With DFT-r2SCAN, we obtain for orthorhombic SrAuO2 (space group #65) a bulk modulus B0 of 101 GPa.